DFT results

crystal; space group; theory; CIELAB lightness L*; redness (a*); colour coordinate b*; CIELAB chroma
monoclinic Y5AsSe5; #12; r²SCAN+rVV10; 45; -8; -13; 16
tetragonal intermetallic Ag5Zn4; #139; r2SCAN; 89; 2; 9; 9
tetragonal intermetallic WMo3; #123; r2SCAN; 81; 1; -1; 1
orthorhombic intermetallic MgAg3Sn2; #63; r2SCAN; 89; -1; 2; 2